Within r2SCAN+rVV10, amorphous B35C28N27H10 (density 2.895 g/cm³) (remark: a learned potential made the glass) is found to have a Young's modulus of elasticity of 446.958 GPa, a mean coordination number (MCN) of 3.675, an average bond distance of 1.540 Å, a formation energy relative to the pure elements of -0.211 eV per atom and a pressure P of 16.674 GPa.

amorphous B69H25Si6 (density 1.876 g/cm³) was studied in r2SCAN+rVV10 (remark: a learned potential made the glass), where its Young's modulus of elasticity equals 147.925 GPa, its mean coordination number (MCN) equals 5.814, its average bond distance equals 1.812 Å, its formation energy relative to the pure elements equals 0.116 eV per atom and its pressure P equals 1.070 GPa.